Computed values

Task: estimate the GFN1-xTB (tight binding) result for trigonal Ti3TeO5 [P31m, trigonal] (remark: doubtful: it relaxed to a cell whose proportions differ from the given one's by over 8%).
Answer: volume 13.0 Å³/atom

Q: What does rev-vdW-DF2 give for Mn2Al3Si3O11(OH)3 [P21/m]?
A: The lattice constant a is 8.678 Å, the lattice constant b is 5.777 Å, the lattice constant c is 9.704 Å and the cell angle β is 109.11 degrees.

Task: estimate the GGA-PBEsol result for tetragonal MgNi8 [I4/mmm, tetragonal] (remark: without LO-TO splitting).
Answer: highest zone-center phonon 361 cm-1

Q: What does r²SCAN give for orthorhombic Cu5Sb [Cmmm, orthorhombic]?
A: The width of hyperbolic range is 0.00 eV and the mean interband ε2 from 800 to 2500 nm is 22.

Q: What does r2SCAN+rVV10 give for a cubic LaNi2(100)/spinel ZnAl2S4(100) stack (remark: this method failed a lab check: work of separation)?
A: The work of separation is 2.70 J/m².

Q: What does r2SCAN+U shifted to the HSE06 gap give for rhombohedral Al4NiMgO8 [R3m, rhombohedral]?
A: The refractive index at long wavelengths is 1.74, the electronic permittivity is 3.02, the refractive index at 589 nm is 1.76, the birefringence at long wavelengths is 0.024, the birefringence at 589 nm is 0.028 and the Abbe number is 61.

Q: What does r²SCAN give for orthorhombic Ba3Ge2Si [Pnma, orthorhombic]?
A: The states at the Fermi level is 0.41 per eV per atom.

Task: estimate the r2SCAN+rVV10 result for orthorhombic CdMg3S4 [Cmmm, orthorhombic].
Answer: density 3.58 g/cm³, energy above competing phases 28 meV/atom and cohesive energy 3.83 eV/atom

Task: estimate the r²SCAN result for tetragonal WSc2O6 [P42/mnm, tetragonal] (for T = 600 K).
Answer: cubic forces at classical thermal displacements percent of harmonic 21, four phonon percent of heat carrying phonons scattering 13 and tunnelling percent of conductivity 18

Q: What does r2SCAN+rVV10 shifted to the HSE06 gap give for monoclinic C4H7NO4 (aspartic acid) [C2/c, monoclinic]?
A: The refractive index at long wavelengths is 1.61, the electronic permittivity is 2.60, the refractive index at 589 nm is 1.63, the birefringence at long wavelengths is 0.095, the birefringence at 589 nm is 0.100 and the Abbe number is 64.

Q: What does r²SCAN give for monoclinic Hf4Ni4YCsTe10 [Cm, monoclinic]?
A: The magnetic moment is 0.00 μB/atom.

Task: estimate the r2SCAN+U result for trigonal BaMoP2O8 [P-3, trigonal].
Answer: quadrupole coupling size (Mo) 7.49 MHz, highest NQR line (Mo) 2.25 MHz, field gradient Vzz (P) -2.55 ×10²¹ V/m² and field gradient's asymmetry (P) 0.00

Q: What does r2SCAN+U give for monoclinic V3Zn2O8 [C2/m, monoclinic]?
A: The mean Bader charge (Zn) is 1.41 e, the mean Bader charge (V) is 2.19 e and the mean Bader charge (O) is -1.17 e.

Task: estimate the r2SCAN with HSE06 band edges result for TiS on Si(110) (remark: this method failed its lab check).
Answer: electron barrier 0.36 eV and hole barrier 0.75 eV

Q: What does r²SCAN give for rhombohedral MgPbF6 [R-3, rhombohedral] (for T = 600 K)?
A: The cubic forces at classical thermal displacements percent of harmonic is 29, the four phonon percent of heat carrying phonons scattering is 19 and the tunnelling percent of conductivity is 17.

Q: What does r2SCAN+rVV10 give for monoclinic Sn2Cd2AsP3 [C2, monoclinic] (for T = 300 K)?
A: The cubic forces at classical thermal displacements percent of harmonic is 18, the four phonon percent of heat carrying phonons scattering is 18 and the tunnelling percent of conductivity is 0.00.

Q: What does r2SCAN+rVV10 shifted to the HSE06 gap give for rhombohedral MgCa4Se5 [R-3m, rhombohedral]?
A: The refractive index at long wavelengths is 2.28, the electronic permittivity is 5.19, the refractive index at 589 nm is 2.39, the birefringence at long wavelengths is 0.002, the birefringence at 589 nm is 0.002 and the Abbe number is 16.

Task: estimate the r2SCAN+rVV10 result for a fcc Au(100)/rhombohedral NaHoS2(10-14) stack, lattice match 2.
Answer: shortest distance across 2.57 Å and interface dipole 1.37 eV

Task: estimate the r2SCAN+rVV10 shifted to the HSE06 gap result for monoclinic SnLiRbO2 [C2/m, monoclinic].
Answer: refractive index at long wavelengths 1.96, electronic permittivity 3.84, refractive index at 589 nm 2.06, birefringence at long wavelengths 0.193, birefringence at 589 nm 0.271 and Abbe number 11

Q: What does HSE give for hexagonal MoTaN2 [P-6m2, hexagonal]?
A: The density of states within about 0.2 eV of the Fermi level is 0.383 states/eV per atom and the mean Fermi velocity is 5.354 10⁵ m/s.

Q: What does r²SCAN give for tetragonal Zn2Au2Sr [I4/mmm, tetragonal]?
A: The resistivity times mean free path along worst axis is 20.1 ×10⁻¹⁶ Ω m².

Q: What does r²SCAN give for rhombohedral AcCmN2 [R-3m, rhombohedral]?
A: The states at the Fermi level per eV per atom of its element (Ac 6d) is 0.015, the states at the Fermi level per eV per atom of its element (Ac 5f) is 0.014, the states at the Fermi level per eV per atom of its element (Cm 6d) is 0.013, the states at the Fermi level per eV per atom of its element (Cm 5f) is 0.030 and the states at the Fermi level per eV per atom of its element (N 2p) is 0.051.

Q: What does r²SCAN give for Zr4MnGa3 [Pmm2]?
A: The states at the Fermi level per eV per atom of its element (Zr 4d) is 0.85, the states at the Fermi level per eV per atom of its element (Mn 3d) is 0.37, the states at the Fermi level per eV per atom of its element (Ga 4s) is 0.008 and the states at the Fermi level per eV per atom of its element (Ga 4p) is 0.20.

Q: What does r²SCAN give for tetragonal LaB2C2 [I4/mcm, tetragonal]?
A: The reflectance (450 nm) is 29 %, the reflectance (550 nm) is 27 %, the reflectance (633 nm) is 27 % and the reflectance (650 nm) is 26 %.